First-principles data

[r²SCAN] Mn3O4 in I4_1/amd: shear modulus = 48 GPa, Young modulus = 130 GPa
[r²SCAN] BaP2Rh2 in I4/mmm: shear modulus = 49.6 GPa, Young modulus = 127 GPa, Poisson's ratio = 0.28, ρ = 6.78 g cm⁻³, bulk modulus (K) = 92.3 GPa, universal anisotropy index A^U = 0.75
[r²SCAN] S4Sc8Sn in I4/m: shear modulus = 37.8 GPa, Young modulus = 98.6 GPa, Poisson's ratio = 0.30, ρ = 3.76 g cm⁻³, bulk modulus (K) = 83.0 GPa, universal anisotropy index A^U = 1.4
[r2SCAN+rVV10] RbSc7Ta2B16O2 in P2/m: shear modulus = 175 GPa, Young modulus = 407 GPa
[r2SCAN+rVV10] Ag(XeF2)2(PF6) in I4/mcm: shear modulus = 13.4 GPa, Young modulus = 36.0 GPa, Poisson's ratio = 0.34, ρ = 4.60 g cm⁻³, bulk modulus (K) = 35.9 GPa, universal anisotropy index A^U = 2.2
[r²SCAN] La6MgSn in P4/mmm: shear modulus = 18.1 GPa, Young modulus = 46.2 GPa, Poisson's ratio = 0.28, ρ = 6.14 g cm⁻³, bulk modulus (K) = 34.4 GPa, universal anisotropy index A^U = 0.32
[r2SCAN+rVV10] Sr4Sb2S in Cmce: shear modulus = 19.3 GPa, Young modulus = 48.9 GPa, Poisson's ratio = 0.27, ρ = 4.08 g cm⁻³, bulk modulus (K) = 34.8 GPa, universal anisotropy index A^U = 0.60
[r²SCAN] Li2TiGeO5 in P4/nmm: shear modulus = 57 GPa, Young modulus = 144 GPa
[r²SCAN] Y3CuGeS7 in P63: shear modulus = 33 GPa, Young modulus = 84 GPa
[r2SCAN+U] Cr4Mn3O12Sr in Im-3: shear modulus = 103 GPa, Young modulus = 268 GPa, Poisson's ratio = 0.29, ρ = 5.40 g cm⁻³, bulk modulus (K) = 217 GPa, universal anisotropy index A^U = 0.00
[r2SCAN+rVV10] C8H8B2F4 in P2_1/c: shear modulus = 5.2 GPa, Young modulus = 13.7 GPa, Poisson's ratio = 0.33, ρ = 1.64 g cm⁻³, bulk modulus (K) = 13.4 GPa, universal anisotropy index A^U = 2.9
[r²SCAN] ordered Ge0.5Si0.5S2 in P2_1/c: shear modulus = 7 GPa, Young modulus = 17 GPa
[r2SCAN+rVV10] IP7Sr2 in P2_13: shear modulus = 12.1 GPa, Young modulus = 32.5 GPa, Poisson's ratio = 0.34, ρ = 3.50 g cm⁻³, bulk modulus (K) = 34.2 GPa, universal anisotropy index A^U = 2.8
[r²SCAN] HgNa2Pb in F-43m: shear modulus = 12.2 GPa, Young modulus = 32.2 GPa, Poisson's ratio = 0.32, ρ = 7.54 g cm⁻³, bulk modulus (K) = 29.2 GPa, universal anisotropy index A^U = 2.7
[r²SCAN] Ag4Mg3Sc2 in P-3m1: shear modulus = 25.2 GPa, Young modulus = 67.7 GPa, Poisson's ratio = 0.34, ρ = 5.67 g cm⁻³, bulk modulus (K) = 72.4 GPa, universal anisotropy index A^U = 4.8
[r²SCAN] Ag5AlAu6 in Cmmm: shear modulus = 24.0 GPa, Young modulus = 67.8 GPa, Poisson's ratio = 0.41, ρ = 14.1 g cm⁻³, bulk modulus (K) = 128 GPa, universal anisotropy index A^U = 1.9